Computed values

We ran r²SCAN on KV2O4(IO3)3 (Ima2) and found that its electron effective mass is 3.80 m_0.
When AlNaTe₂ (P3̄m1, #164) is calculated with HSE, the electron effective mass is 0.32 m_0.
We ran r2SCAN+rVV10 on C₁₀H₆Cl₃NO₂S (P1̄, #2) and found that its electron effective mass is 9.20 m_0.
When Sn₄Ge₄SeSTe₆ (Pm, #6) is calculated with GGA-PBEsol (remark: doubtful: the gap is so narrow that the bands may be inverted), the electron effective mass is 0.15 m_0.